Calculated properties

FeIr5 (space group Cm)
functional: DFT (r2SCAN)
density of electronic states at εF: 0.91 per eV per atom

P-421m BaSe3(001) on Fm-3m BaS(100)
functional: r2SCAN+rVV10 with HSE06 band edges
barrier height for holes going from the film to the substrate: -0.145 eV
barrier height for electrons going from the substrate to the film: -1.35 eV